DFT results

TaNi (space group P4/mmm); rMS-RPBEl; unit cell volume (Z = 1): 27.95 Å³
tetragonal YFeB (space group P4/nmm, #129); GGA-PBEsol; unit cell volume (6 atoms): 93.30 Å³; volume per atom: 15.55 Å³